Calculated properties

| Crystal | Symmetry | Functional | Result |
|---|---|---|---|
| Y₂Fe₁₂As₇ | P6̄ | r2SCAN | Y 4d PDOS at EF (states/eV/Y atom) 0.33; Fe 3d PDOS at EF (states/eV/Fe atom) 0.69; As 4s PDOS at EF (states/eV/As atom) 0.018; As 4p PDOS at EF (states/eV/As atom) 0.19 |
| La₂Pt₄Ge₃Si | P4̄m2 | r2SCAN | La 5d PDOS at EF (states/eV/La atom) 0.73; La 4f PDOS at EF (states/eV/La atom) 0.10; Pt 5d PDOS at EF (states/eV/Pt atom) 0.35; Ge 4s PDOS at EF (states/eV/Ge atom) 0.038; Ge 4p PDOS at EF (states/eV/Ge atom) 0.44; Si 3p PDOS at EF (states/eV/Si atom) 0.26 |
| Mg₂Rh₅SnP₂ | P4/mbm | r2SCAN | Rh 4d PDOS at EF (states/eV/Rh atom) 0.41; Sn 5s PDOS at EF (states/eV/Sn atom) 0.038; Sn 5p PDOS at EF (states/eV/Sn atom) 0.25; P 3p PDOS at EF (states/eV/P atom) 0.23 |
| YMgIn₂ | P4/mmm | r2SCAN | Y 4d PDOS at EF (states/eV/Y atom) 0.56; In 5s PDOS at EF (states/eV/In atom) 0.028; In 5p PDOS at EF (states/eV/In atom) 0.21 |